When ZrCu2Ga in P63/mmc is calculated with PET-OMat-S (machine-learned potential), the volume of the conventional unit cell is 123.6 Å³, the number of atoms in the cell is 8 and the volume per atom is 15.45 Å³.
We ran r2SCAN+U on F6 K2 Na1 Ni1 in I4/mmm, #139 and found that its volume of the conventional unit cell is 271.8 Å³ and its number of atoms in the cell is 20.